First-principles data

Crystal & Symmetry & Case & Theory & Remark & Result \\
\hline
zinc blende ZnSe & - & diffusion of interstitial Mg, +2 charge state & RPA+ on HSE06's orbitals & this method missed its lab check & migration energy barrier for 3D percolation 0.83 eV \\
hexagonal intermetallic Sc$_{10}$RuAl$_3$ & P6$_3$/mmc, No. 194 & - & r2SCAN & - & ρλ product along the least favorable axis 40.8 ×10⁻¹⁶ Ω m² \\